Computed values

Q: What does r2SCAN meta-GGA give for MgPd6Bi in P4/mmm, no. 123?
A: The ħω_ph at 50% of cumulative ρ(77 K) is 9.8 meV.

Q: What does PBEsol+SOC give for ThHg2 in P63/mmc, no. 194?
A: The ħω_ph at 50% of cumulative ρ(77 K) is 8.3 meV.

Q: What does r2SCAN meta-GGA give for Nb8In in I4/mmm, no. 139?
A: The ħω_ph at 50% of cumulative ρ(77 K) is 13 meV.

Q: What does r2SCAN meta-GGA give for Pt6CuGa in Fm-3m, no. 225?
A: The ħω_ph at 50% of cumulative ρ(77 K) is 9.6 meV.

Q: What does r2SCAN meta-GGA give for NiGe2 in Cmce, no. 64?
A: The ħω_ph at 50% of cumulative ρ(77 K) is 14 meV.

Q: What does r2SCAN meta-GGA give for InNbS2 in P-6m2, no. 187?
A: The ħω_ph at 50% of cumulative ρ(77 K) is 4.4 meV.

Q: What does r2SCAN meta-GGA give for Zr6RuTe2 in P-62m?
A: The ħω_ph at 50% of cumulative ρ(77 K) is 10 meV.

Task: estimate the r2SCAN meta-GGA result for Ho2AlSi2 in Immm, no. 71.
Answer: ħω_ph at 50% of cumulative ρ(77 K) 14 meV